Calculated properties

| Formula | Symmetry | System | Method | Remark | Result | experimental value |
|---|---|---|---|---|---|---|
| Cu$_2$ZnSi$_2$ | C2/m | +2% (001) biaxial strain | r2SCAN meta-GGA | doubtful | E(ε) − E(0) 5.900 meV atom⁻¹ | - |
| MgHg3Se4 | P-43m | - | HSE06 + spin-orbit coupling | - | intrinsic conductivity normalised by the relaxation time τ at 600 K 0.0079 ×10¹⁸ per Ω m s; intrinsic conductivity normalised by the relaxation time τ at 900 K 0.11 ×10¹⁸ per Ω m s | - |
| CsK$_4$GaO$_4$ | Pbca | - | r2SCAN meta-GGA | - | occupation n_4p per Ga atom 0.8; mean energy of the filled gallium 4p states measured from the valence band edge -1.79 eV; occupation n_2p per O atom 5.2; mean energy of the filled oxygen 2p states measured from the valence band edge -0.71 eV | - |
| MnSiO$_3$ clinopyroxene | - | temperature: 300 K | r2SCAN+U | - | lattice thermal conductivity (k$_L$) 3.8 W m⁻¹ K⁻¹; κ$_L$ (isotopically pure) 3.8 W m⁻¹ K⁻¹; lattice thermal conductivity of a polycrystal with 100 nm grains 2.9 W m⁻¹ K⁻¹; thermal diffusivity of the lattice 1.5 mm²/s; ρc_v 2.46 MJ/(m³ K); specific-heat-weighted anharmonic phonon linewidth in percent of frequency 2.4 | - |
| La$_2$YS$_3$ | P$\bar{3}$m1 | - | r2SCAN meta-GGA | - | minimum yttrium–sulfur bond distance d$_{min}$ 2.79 Å; minimum lanthanum–sulfur bond distance d$_{min}$ 2.91 Å | - |
| monolayer MoSi2N4 on Ca2N | - | - | r2SCAN+rVV10 | - | unrelaxed separation energy per unit area 0.842 J/m^2; interfacial spacing 2.53 Å; work function Φ of the contact 3.66 eV; vacuum level shift on adding the 2D layer -0.422 eV | - |
| Tl4ZrTe4 | C2/m | - | HSE06 hybrid DFT | - | minimum atomic pair distance r$_{min}$ 2.907 Å | - |
| delafossite AgRhO$_2$ | R$\bar{3}$m | interstitial Ag ($\mathrm{Ag_{i}}$), at the chemical potential limit most favorable to the defect | r2SCAN with HSE06 band edges | - | formation energy for E$_F$ in the middle of the band gap 2.94 eV | - |
| Zr$_2$V$_2$SSe$_7$ | P3m1 | - | rev-vdW-DF2 | - | E$_f$ -0.93 eV per atom | - |
| Ba$_3$Mg$_2$In$_7$ | R$\bar{3}$m | - | r2SCAN meta-GGA | - | unscreened Drude plasma energy 4.36 eV; minimum unscreened plasma energy over polarizations 3.83 eV; lowest bulk plasmon energy 10.41 eV; localised surface plasmon Q factor (−ε$_1$/ε$_2$) for 633 nm light 0.51; fraction of incident sunlight absorbed by an opaque specimen 32 %; light transmittance τ$_v$ of a 10 nm layer 22 % | - |
| Na$_3$ScI$_4$Br$_2$ | C2 | - | r2SCAN+rVV10 | - | average Bader volume per Na atom 9.8 Å³; average Bader volume per Sc atom 11.1 Å³; average Bader volume per I atom 52.4 Å³; average Bader volume per Br atom 41.9 Å³ | - |
| Na4LiI5 | R-3m | - | HSE06 hybrid DFT | - | theoretical bandgap 4.70 eV | - |
| ScCu$_2$In | P6$_3$/mmc | - | r2SCAN meta-GGA | - | Sc 3d contribution to N(E$_F$) in states per eV per Sc atom 1.17; Cu 3d contribution to N(E$_F$) in states per eV per Cu atom 0.13; In 5s contribution to N(E$_F$) in states per eV per In atom 0.019; In 5p contribution to N(E$_F$) in states per eV per In atom 0.51 | - |
| FeCo$_{14}$Ni | Amm2 | - | r2SCAN meta-GGA | - | iron site moment 2.98 Bohr magnetons; nickel site moment 0.78 Bohr magnetons | - |
| CoPdSn$_4$ | P4/mmm | - | r2SCAN meta-GGA | - | bare plasma frequency ω$_{pl}$ 4.69 eV; √⟨v_F²⟩ 6.56 ×10⁵ m/s; bulk resistivity × electron mean free path 16.9 ×10⁻¹⁶ Ω m²; minimum plasma frequency 4.27 eV; ω$_p$,max 4.89 eV; ρλ along the most favorable axis 16.2 ×10⁻¹⁶ Ω m² | - |
| NiPt$_2$O$_2$(AsO$_4$) | C2/c | - | r2SCAN+U | - | DOS at E$_F$ 0.11 per eV per atom | - |
| Fr2ThF7 | C2/c | - | r2SCAN meta-GGA | - | magnetic moment per atom 0.10 μB per atom | - |
| NdRh2B2C | I4/mmm | - | r2SCAN meta-GGA | - | shear modulus μ 65.1 GPa; modulus of elasticity 177 GPa; Poisson's coefficient ν 0.36; theoretical density 8.39 g/cc; modulus of hydrostatic compression 207 GPa; universal anisotropy index A^U 1.3 | - |
| IrSn$_2$ | Fm$\bar{3}$m | - | vdW-DF3-opt2 | - | lattice parameter a 6.395 Å | a = 6.34 Å (fluorite, 298 K) |
| Ca$_2$Mg$_2$GeSi | P4mm | N replacing Ge ($\mathrm{N_{Ge}}$) | r2SCAN with HSE06 band edges | - | no. of unpaired electrons for defect charge +1 0.00; no. of unpaired electrons for defect charge 0 1 | - |
| CrTa$_2$O$_5$N | P2$_1$ | - | r2SCAN+U | - | E$_f$ -2.61 eV per atom | - |
| Heusler Co$_2$TiSi | - | - | r2SCAN meta-GGA | - | DOS at E$_F$ 0.20 per eV per atom | - |
| monoclinic HfO2 | P21/c | interstitial F next to interstitial H | r2SCAN meta-GGA | F_i–H_i can rearrange into a lower defect | metastable E(0/-1) - E$_{VBM}$ 4.72 eV; metastable E(-1/-2) - E$_{VBM}$ 2.54 eV | - |
| Ta5Cr4 | I4/mmm | -3% biaxial strain in the (110) plane | r2SCAN-L | - | electronic density of states near the Fermi level (within about 0.2 eV) 0.791 states/eV per atom | - |
| U$_3$Cu$_3$Sb$_4$ | I$\bar{4}$3d | - | r2SCAN meta-GGA | - | Sb NQCC (absolute value) 225 MHz; position of the highest-frequency peak in the antimony NQR spectrum 66.9 MHz | - |
| tetragonal InGaP$_2$ (001) [zincblende (100)]/monoclinic alumina (100) junction | - | - | r2SCAN+rVV10 | - | work of separation 0.549 J/m^2; shortest interatomic distance across the interface 2.09 Å; interfacial dipole 0.772 eV | - |
| Nb2S3 | C2/m | - | r2SCAN meta-GGA | - | average volume per atom 18.1 Å³ per atom | - |
| Zr$_6$CO$_2$N$_3$ | C2/m | - | r2SCAN meta-GGA | metallic, and in good metals electrons carry most of the heat | ratio of bulk to shear moduli (K/G) 1.84; longitudinal speed of sound 7.45 km s⁻¹; transverse elastic wave velocity v$_t$ 4.18 km s⁻¹; mean sound velocity v$_m$ 4.65 km s⁻¹; T$_D$ 600 K; glass limit of κ$_{lat}$ 1.7 W m⁻¹ K⁻¹ | - |
| Ca$_4$BiTeSBr | I$\bar{4}$m2 | - | r2SCAN meta-GGA | - | static dielectric constant κ 20.1 | - |
| Ba$_2$AgScO$_4$ | P4/mmm | - | DD-r2SCANH with spin-orbit coupling | - | theoretical bandgap 3.84 eV | - |
| NiGaTe2 | I-42d | - | r2SCAN+rVV10 | - | bare plasma frequency ω$_{pl}$ 3.10 eV; √⟨v_F²⟩ 4.18 ×10⁵ m/s; bulk resistivity × electron mean free path 23.4 ×10⁻¹⁶ Ω m²; minimum plasma frequency 2.99 eV; ω$_p$,max 3.30 eV; ρλ along the most favorable axis 20.5 ×10⁻¹⁶ Ω m² | - |
| ScFeGa$_2$ | Pnma | - | r2SCAN meta-GGA | - | occupation n_3d per Sc atom 1.9; occupied Sc 3d band center relative to the Fermi level -1.94 eV; occupation n_3d per Fe atom 6.7; occupied Fe 3d band center relative to the Fermi level -2.50 eV; occupation n_4s per Ga atom 1.1; occupied Ga 4s band center relative to the Fermi level -6.87 eV | - |